Compound & Space group & System & Functional & Result \\
\hline
1T-VSe2 & - & double counting: fixed, kelvin: 600 & PBEsol+DMFT at 600 K with a fixed double counting & magnetic ions' share of the states at the poorer edge of the gap by DMFT, taken as 0 if there is no gap or a wide band sets it 0.00 % \\
Al12FeMn & Amm2 & - & DFT (r2SCAN) & volume 14.9 Å³/atom \\
Gd2SrO4 & Pnma & Cl(i) & DFT (r2SCAN) & change of the cell's net moment with one Cl atom added 1 μB \\
K3TaF8 & P63mc & - & DFT (r2SCAN) & electron density of states mass 43 m_e; effective density of conduction states at 300 K 7e+21 per cm³; distance to the next conduction band 0.00 eV; hole mass 4.9 m_e; hole density of states mass 11 m_e; effective density of valence states at 300 K 9.5e+20 per cm³ \\